Computed values

YbSr₂S₃ (P3̄m1) by r2SCAN+rVV10 -> bare Drude plasma energy 0.81 eV, lowest plasmon frequency 12.02 eV, solar energy absorption of an opaque layer 85 %, fraction of daylight transmitted by a 10-nm-thick film 87 %, bandwidth of hyperbolic dispersion 0.00 eV, mean interband ε″ (800–2500 nm) 2.8
Au₄Ba₂GeSb₃ (P4̄m2) by r2SCAN+rVV10 -> bare Drude plasma energy 3.61 eV, smallest eigenvalue of the unscreened plasma frequency tensor 2.62 eV, lowest plasmon frequency 11.52 eV, solar energy absorption of an opaque layer 45 %, fraction of daylight transmitted by a 10-nm-thick film 28 %, bandwidth of hyperbolic dispersion 0.00 eV
Ga₂InPt₃ (P2₁/m) by r2SCAN -> bare Drude plasma energy 5.29 eV, smallest eigenvalue of the unscreened plasma frequency tensor 3.79 eV, lowest plasmon frequency 13.77 eV, Q_LSP (−ε′/ε″) at 633 nm 0.02, solar energy absorption of an opaque layer 41 %, fraction of daylight transmitted by a 10-nm-thick film 27 %
Al₃Pt₂La (C2/m) by r2SCAN -> bare Drude plasma energy 3.70 eV, smallest eigenvalue of the unscreened plasma frequency tensor 2.81 eV, lowest plasmon frequency 14.82 eV, Q_LSP (−ε′/ε″) at 633 nm 0.55, solar energy absorption of an opaque layer 38 %, fraction of daylight transmitted by a 10-nm-thick film 37 %
FeMn₂TaC (P4/mmm) by r2SCAN -> bare Drude plasma energy 3.07 eV, smallest eigenvalue of the unscreened plasma frequency tensor 2.73 eV, lowest plasmon frequency 12.72 eV, solar energy absorption of an opaque layer 47 %, fraction of daylight transmitted by a 10-nm-thick film 14 %, bandwidth of hyperbolic dispersion 0.00 eV
Al₂PtV (P4/mmm) by r2SCAN -> bare Drude plasma energy 4.14 eV, smallest eigenvalue of the unscreened plasma frequency tensor 3.52 eV, lowest plasmon frequency 19.35 eV, solar energy absorption of an opaque layer 48 %, fraction of daylight transmitted by a 10-nm-thick film 32 %, bandwidth of hyperbolic dispersion 0.00 eV
AlCuNi (P6₃/mmc) by r2SCAN -> bare Drude plasma energy 7.10 eV, lowest plasmon frequency 17.20 eV, Q_LSP (−ε′/ε″) at 633 nm 0.25, solar energy absorption of an opaque layer 34 %, fraction of daylight transmitted by a 10-nm-thick film 34 %, bandwidth of hyperbolic dispersion 0.00 eV
La3AgAl3Ge2 (P-62m) by r2SCAN -> bare Drude plasma energy 2.59 eV, smallest eigenvalue of the unscreened plasma frequency tensor 2.00 eV, lowest plasmon frequency 13.41 eV, solar energy absorption of an opaque layer 42 %, fraction of daylight transmitted by a 10-nm-thick film 18 %, bandwidth of hyperbolic dispersion 0.00 eV
Bi₂Pt₇PdP₂ (I4/mmm) by r2SCAN -> bare Drude plasma energy 4.24 eV, smallest eigenvalue of the unscreened plasma frequency tensor 2.82 eV, lowest plasmon frequency 15.23 eV, Q_LSP (−ε′/ε″) at 633 nm 0.50, solar energy absorption of an opaque layer 33 %, fraction of daylight transmitted by a 10-nm-thick film 23 %
GaAu₂Sr (R3̄m) by r2SCAN -> bare Drude plasma energy 6.44 eV, smallest eigenvalue of the unscreened plasma frequency tensor 2.79 eV, lowest plasmon frequency 8.42 eV, Q_LSP (−ε′/ε″) at 633 nm 1.0, solar energy absorption of an opaque layer 33 %
Sc₃Y (Imm2) by r2SCAN -> bare Drude plasma energy 2.72 eV, smallest eigenvalue of the unscreened plasma frequency tensor 2.40 eV, lowest plasmon frequency 7.18 eV, solar energy absorption of an opaque layer 45 %, fraction of daylight transmitted by a 10-nm-thick film 24 %, bandwidth of hyperbolic dispersion 0.00 eV
Pd12Au3Sn (P4/mmm) by r2SCAN -> bare Drude plasma energy 4.76 eV, smallest eigenvalue of the unscreened plasma frequency tensor 4.46 eV, Q_LSP (−ε′/ε″) at 633 nm 0.59, solar energy absorption of an opaque layer 31 %, fraction of daylight transmitted by a 10-nm-thick film 26 %, bandwidth of hyperbolic dispersion 0.00 eV
Ti5P2Te4 (R-3m) by r2SCAN+rVV10 -> bare Drude plasma energy 1.83 eV, smallest eigenvalue of the unscreened plasma frequency tensor 1.04 eV, lowest plasmon frequency 18.71 eV, solar energy absorption of an opaque layer 47 %, fraction of daylight transmitted by a 10-nm-thick film 28 %, bandwidth of hyperbolic dispersion 0.00 eV
Sn₃Se (Pmm2) by r2SCAN+rVV10 -> bare Drude plasma energy 6.22 eV, smallest eigenvalue of the unscreened plasma frequency tensor 6.02 eV, lowest plasmon frequency 14.86 eV, Q_LSP (−ε′/ε″) at 633 nm 0.13, solar energy absorption of an opaque layer 33 %, fraction of daylight transmitted by a 10-nm-thick film 15 %
InCuPtNi (F4̄3m) by r2SCAN -> bare Drude plasma energy 6.28 eV, lowest plasmon frequency 13.02 eV, Q_LSP (−ε′/ε″) at 633 nm 0.32, solar energy absorption of an opaque layer 36 %, fraction of daylight transmitted by a 10-nm-thick film 29 %, mean interband ε″ (800–2500 nm) 17
Ga₂PdLu (Cmcm) by r2SCAN -> bare Drude plasma energy 4.70 eV, smallest eigenvalue of the unscreened plasma frequency tensor 4.56 eV, lowest plasmon frequency 14.42 eV, Q_LSP (−ε′/ε″) at 633 nm 0.15, solar energy absorption of an opaque layer 42 %, fraction of daylight transmitted by a 10-nm-thick film 25 %
Al₂ZnAgLa (I4̄m2) by r2SCAN -> bare Drude plasma energy 5.38 eV, smallest eigenvalue of the unscreened plasma frequency tensor 5.12 eV, lowest plasmon frequency 12.79 eV, solar energy absorption of an opaque layer 41 %, fraction of daylight transmitted by a 10-nm-thick film 24 %, bandwidth of hyperbolic dispersion 0.00 eV
Sn₄AuCa₅ (P4/mmm) by r2SCAN -> bare Drude plasma energy 5.53 eV, smallest eigenvalue of the unscreened plasma frequency tensor 2.22 eV, lowest plasmon frequency 12.09 eV, Q_LSP (−ε′/ε″) at 633 nm 0.78, solar energy absorption of an opaque layer 34 %, fraction of daylight transmitted by a 10-nm-thick film 45 %
AuNb₄B₂S (P6̄m2) by r2SCAN -> bare Drude plasma energy 3.88 eV, smallest eigenvalue of the unscreened plasma frequency tensor 3.47 eV, lowest plasmon frequency 11.36 eV, Q_LSP (−ε′/ε″) at 633 nm 0.07, solar energy absorption of an opaque layer 44 %, fraction of daylight transmitted by a 10-nm-thick film 31 %
PtNi₅ (P6̄2m) by r2SCAN -> bare Drude plasma energy 5.72 eV, smallest eigenvalue of the unscreened plasma frequency tensor 5.58 eV, Q_LSP (−ε′/ε″) at 633 nm 0.70, solar energy absorption of an opaque layer 27 %, fraction of daylight transmitted by a 10-nm-thick film 19 %, bandwidth of hyperbolic dispersion 0.00 eV
AgMg₂BaSi (I4mm) by r2SCAN -> bare Drude plasma energy 3.89 eV, smallest eigenvalue of the unscreened plasma frequency tensor 3.70 eV, lowest plasmon frequency 10.17 eV, solar energy absorption of an opaque layer 48 %, fraction of daylight transmitted by a 10-nm-thick film 22 %, bandwidth of hyperbolic dispersion 0.00 eV
GaZnFe₄C₂ (P6̄m2) by r2SCAN -> bare Drude plasma energy 2.33 eV, smallest eigenvalue of the unscreened plasma frequency tensor 0.70 eV, lowest plasmon frequency 13.44 eV, solar energy absorption of an opaque layer 47 %, fraction of daylight transmitted by a 10-nm-thick film 19 %, bandwidth of hyperbolic dispersion 0.07 eV
ScHfPd3 (C2/m) by r2SCAN -> bare Drude plasma energy 3.59 eV, smallest eigenvalue of the unscreened plasma frequency tensor 3.14 eV, lowest plasmon frequency 10.48 eV, solar energy absorption of an opaque layer 49 %, fraction of daylight transmitted by a 10-nm-thick film 37 %, bandwidth of hyperbolic dispersion 0.00 eV
PtRuFeNb (Pmmm) by r2SCAN -> bare Drude plasma energy 4.91 eV, smallest eigenvalue of the unscreened plasma frequency tensor 4.84 eV, lowest plasmon frequency 12.89 eV, solar energy absorption of an opaque layer 38 %, fraction of daylight transmitted by a 10-nm-thick film 9 %, bandwidth of hyperbolic dispersion 0.00 eV